Simulation summary

At the DFT-r2SCAN level, PdZrF₆ (R-3) shows an energy above hull of 40 meV/atom, a cohesive energy of 4.90 eV/atom and a density of 4.20 g/cm³.